According to MACE-MPA-0 (machine-learned potential), ZrWN<sub>2</sub> (P-6m2) has a volume of the unit cell of 44.23 Å³ and a number of formula units Z of 1.
According to r2SCAN, In<sub>2</sub>C<sub>3</sub> (C2/m) has a cell volume of 160.2 Å³ and a number of atoms in the cell of 10.